{"compound": "NiInCr4S8", "space_group": "F-43m, #216", "method": "DFT (r2SCAN)", "isochoric heat capacity CV at T = 50 K [J/(mol K)]": 50, "isochoric heat capacity CV at T = 100 K [J/(mol K)]": 150, "isochoric heat capacity CV at T = 200 K [J/(mol K)]": 266, "isochoric heat capacity CV at T = 298 K [J/(mol K)]": 307, "isochoric heat capacity CV at T = 600 K [J/(mol K)]": 337, "isochoric heat capacity CV at T = 1000 K [J/(mol K)]": 344}
{"compound": "ordered MgGe0.5Si0.5N2", "space_group": "Pmn21, #31", "method": "DFT (r2SCAN)", "isochoric heat capacity CV at T = 50 K [J/(mol K)]": 3.6, "isochoric heat capacity CV at T = 100 K [J/(mol K)]": 16.4, "isochoric heat capacity CV at T = 200 K [J/(mol K)]": 44.4, "isochoric heat capacity CV at T = 298 K [J/(mol K)]": 64.0, "isochoric heat capacity CV at T = 600 K [J/(mol K)]": 87.6, "isochoric heat capacity CV at T = 1000 K [J/(mol K)]": 95.2}